Computed values

Pt<sub>2</sub>RbS<sub>3</sub> (R-3m, no. 166), As at the S position (As<sub>S</sub>), defect formation energy minimized over growth conditions; r²SCAN with HSE06 band edges; formation energy with Fermi level in mid gap: 1.20 eV
TaAlO<sub>4</sub> (C2/m, no. 12), Ti at the Ta position (Ti<sub>Ta</sub>), defect formation energy minimized over growth conditions; r²SCAN with HSE06 band edges; formation energy with Fermi level in mid gap: 0.33 eV
KAuS5 (Ibam), Au vacancy, in the growth that favours it most; r²SCAN with HSE06 band edges (remark: From another starting structure this defect rearranged the whole cell, so a lower form exists, its energies are upper limits, and its levels may be wrong); formation energy with Fermi level in mid gap: 0.87 eV
CuNb13O33 (C2/m), interstitial H, in the growth that favours it most; r²SCAN with HSE06 band edges (remark: By its imaginary polar vibration the perfect crystal would distort at 0 K, and these numbers are for the undistorted form); formation energy with Fermi level in mid gap: -0.07 eV
MgTi2O2(PO4)2 (P21/c), N on O's site, site 4e at 0.26 0.51 0.18, in the growth that favours it most; r²SCAN with HSE06 band edges; formation energy with Fermi level in mid gap: 2.31 eV
ScAgSe<sub>2</sub> (P-3m1, no. 164), Ag-on-Sc antisite (Ag<sub>Sc</sub>), defect formation energy minimized over growth conditions; r²SCAN with HSE06 band edges (remark: further charges may be stable); formation energy with Fermi level in mid gap: 0.09 eV
wurtsalt ZrZnN<sub>2</sub> (P3m1, no. 156), Zn vacancy (V<sub>Zn</sub>), Δμ from equilibrium with the host's decomposition products; r²SCAN with HSE06 band edges; formation energy with Fermi level in mid gap: 1.73 eV
As2Se3 (P-1), N on Se's site, site 2i at 0.32 0.78 0.89, in the growth that favours it most; r²SCAN+rVV10 with HSE06 band edges (remark: further charges may be stable); formation energy with Fermi level in mid gap: 2.43 eV
GeAsSe (C2/m, no. 12), Br at the Se position (Br<sub>Se</sub>), defect formation energy minimized over growth conditions; r²SCAN+rVV10 with HSE06 band edges (remark: further charges may be stable); formation energy with Fermi level in mid gap: 1.24 eV
ilmenite-type NbLiO<sub>3</sub> (R-3, no. 148), Li vacancy (V<sub>Li</sub>), defect formation energy minimized over growth conditions; r²SCAN with HSE06 band edges; formation energy with Fermi level in mid gap: 1.18 eV
chalcopyrite GaCuTe<sub>2</sub>, Cu-on-Ga antisite (Cu<sub>Ga</sub>), defect formation energy minimized over growth conditions; r²SCAN+rVV10 with HSE06 band edges (remark: further charges may be stable); formation energy with Fermi level in mid gap: -0.15 eV
GaN, Cu at the Ga position (Cu<sub>Ga</sub>), defect formation energy minimized over growth conditions; r²SCAN with HSE06 band edges; formation energy with Fermi level in mid gap: 3.98 eV
ZnY<sub>2</sub>O<sub>4</sub> (C2/m, no. 12), Al at the Zn position (Al<sub>Zn</sub>), defect formation energy minimized over growth conditions; r²SCAN with HSE06 band edges (remark: further charges may be stable); formation energy with Fermi level in mid gap: -0.13 eV
α-AlCaF<sub>5</sub>, Mg at the Al position (Mg<sub>Al</sub>), defect formation energy minimized over growth conditions; r²SCAN with HSE06 band edges (remark: further charges may be stable); formation energy with Fermi level in mid gap: -0.90 eV
Ti<sub>2</sub>BaO<sub>5</sub> (Pnma, no. 62), H at an interstitial site (H<sub>i</sub>), defect formation energy minimized over growth conditions; r²SCAN with HSE06 band edges; formation energy with Fermi level in mid gap: 0.11 eV
Al<sub>2</sub>SiTe (I-42d, no. 122), Te interstitial (Te<sub>i</sub>), defect formation energy minimized over growth conditions; r²SCAN+rVV10 with HSE06 band edges; formation energy with Fermi level in mid gap: 3.11 eV
VCu<sub>2</sub>RbS<sub>4</sub> (Ama2, no. 40), Mg at the Cu position (Mg<sub>Cu</sub>), 4a site (0, 0, 0.26), most favorable growth conditions for the defect; r²SCAN with HSE06 band edges; formation energy with Fermi level in mid gap: 1.15 eV
Y<sub>3</sub>KF<sub>10</sub> (Fm-3m, no. 225), O at the F position (O<sub>F</sub>), Wyckoff site 32f, x = 0.39, y = 0.39, z = 0.39, optimal growth conditions for forming this defect; r²SCAN with HSE06 band edges; formation energy with Fermi level in mid gap: 0.86 eV
zircon-type YAsO<sub>4</sub> (I4<sub>1</sub>/amd, no. 141), As-on-Y antisite (As<sub>Y</sub>), defect formation energy minimized over growth conditions; r²SCAN with HSE06 band edges (remark: further charges may be stable); formation energy with Fermi level in mid gap: 1.50 eV
Bi<sub>2</sub>CaO<sub>4</sub> (C2/c, no. 15), Bi vacancy (V<sub>Bi</sub>), Wyckoff site 8f, x = 0.08, y = 0.26, z = 0.99, optimal growth conditions for forming this defect; r²SCAN with HSE06 band edges (remark: further charges may be stable); formation energy with Fermi level in mid gap: 2.97 eV
Al<sub>7</sub>GaN<sub>8</sub> (Cm, no. 8), N-on-Al antisite (N<sub>Al</sub>), Wyckoff site 4b, x = 0.25, y = 0.25, z = 0.5, growth conditions minimizing the defect formation energy; r²SCAN with HSE06 band edges (remark: further charges may be stable); formation energy with Fermi level in mid gap: 9.22 eV
Ca<sub>4</sub>SrP<sub>8</sub> (C2/m, no. 12), C at the P position (C<sub>P</sub>), 4i site at (0.45, 0, 0.34), under the growth conditions most favorable for the defect; r²SCAN with HSE06 band edges; formation energy with Fermi level in mid gap: 3.01 eV
BaAl2O(BO3)2 (R32), K on Ba's site, in the growth that favours it most; r²SCAN with HSE06 band edges (remark: further charges may be stable); formation energy with Fermi level in mid gap: 0.06 eV
Al<sub>3</sub>InSb<sub>4</sub> (P-43m, no. 215), Sn at the In position (Sn<sub>In</sub>), defect formation energy minimized over growth conditions; r²SCAN+rVV10 with HSE06 band edges (remark: further charges may be stable); formation energy with Fermi level in mid gap: 0.34 eV